{"formula": "AgAu4CuSn6", "sg": "P3m1, no. 156", "xc": "MACE-MPA-0 (machine-learned potential)", "unit cell volume [Å³]": 278.0, "number of atoms in the cell": 12, "volume per atom [Å³]": 23.16}
{"formula": "Cl6MgRbSb", "sg": "P312, no. 149", "xc": "PBEsol", "unit cell volume [Å³]": 280.9, "number of formula units Z": 1}
{"formula": "Al2AsIn3N4", "sg": "R3m, no. 160", "xc": "PET-OMat-S (machine-learned potential)", "unit cell volume (hexagonal axes) [Å³]": 481.9, "number of atoms in the cell": 30, "volume per atom [Å³]": 16.06}
{"formula": "TiWVC3", "sg": "P3m1", "xc": "PBEsol", "unit cell volume [Å³]": 57.67, "number of atoms in the cell": 6}
{"formula": "L12 Fe3Pd", "xc": "r²SCAN+rVV10", "unit cell volume [Å³]": 51.53, "number of formula units Z": 1}
{"formula": "Br5Na2Sb", "sg": "C2, no. 5", "xc": "r²SCAN+rVV10", "unit cell volume (16 atoms) [Å³]": 497.4}
{"formula": "CaFeNbO6Pb", "sg": "R3, no. 146", "xc": "r²SCAN+U", "unit cell volume (hexagonal axes, Z = 6) [Å³]": 743.4}
{"formula": "SrTe3", "sg": "Pm-3n, no. 223", "xc": "r²SCAN+rVV10", "unit cell volume (Z = 2) [Å³]": 244.9}
{"formula": "AsLi3O4", "sg": "I-42m, no. 121", "xc": "PBEsol", "unit cell volume (16 atoms) [Å³]": 166.9}
{"formula": "In2NiSn", "sg": "Cmcm, no. 63", "xc": "r2SCAN", "unit cell volume [Å³]": 342.6, "number of atoms in the cell": 16}
{"formula": "CuLuO2", "sg": "R-3m, no. 166", "xc": "PBEsol", "unit cell volume (hexagonal axes) [Å³]": 172.6, "number of atoms in the cell": 12}
{"formula": "CrF3", "sg": "R-3c, no. 167", "xc": "AM05", "unit cell volume (hexagonal axes, 24 atoms) [Å³]": 294.2}
{"formula": "GeSiTi", "sg": "Cmcm, no. 63", "xc": "r2SCAN", "unit cell volume (Z = 4) [Å³]": 181.7}
{"formula": "AuF6MgNa", "sg": "P312, no. 149", "xc": "r2SCAN", "unit cell volume [Å³]": 119.9, "number of formula units Z": 1}
{"formula": "AuBa2P", "sg": "R-3m, no. 166", "xc": "r²SCAN+rVV10", "unit cell volume (hexagonal axes, 12 atoms) [Å³]": 430.1}
{"formula": "Al2In3N5", "sg": "Imm2, no. 44", "xc": "LDA", "unit cell volume [Å³]": 257.7, "number of formula units Z": 2}
{"formula": "Mo6TaTi", "sg": "Amm2, no. 38", "xc": "r²SCAN+SOC", "unit cell volume (16 atoms) [Å³]": 253.5}
{"formula": "CaFe4Ge4La", "sg": "P4/mmm, no. 123", "xc": "HSEsol", "remark": "doubtful", "unit cell volume [Å³]": 177.9, "number of formula units Z": 1}
{"formula": "C2H9N4O4Sb", "sg": "Cc, no. 9", "xc": "r²SCAN+D3(BJ)", "unit cell volume [Å³]": 756.9, "number of atoms in the cell": 80}
{"formula": "BaHf2O6Pb", "sg": "Pmm2, no. 25", "xc": "PBEsol", "unit cell volume [Å³]": 141.6, "number of atoms in the cell": 10}
{"formula": "CdAs", "sg": "Pbca", "xc": "PBEsol", "unit cell volume [Å³]": 374.7, "number of atoms in the cell": 16}
{"formula": "GeHf3Si5", "sg": "C2, no. 5", "xc": "PBEsol", "unit cell volume (18 atoms) [Å³]": 288.3}
{"formula": "NaYbO2", "sg": "R-3m", "xc": "r2SCAN", "unit cell volume (hexagonal axes) [Å³]": 155.9, "number of atoms in the cell": 12}
{"formula": "Al3Pt5", "sg": "Cmmm, no. 65", "xc": "HSE06", "unit cell volume (Z = 2) [Å³]": 231.8}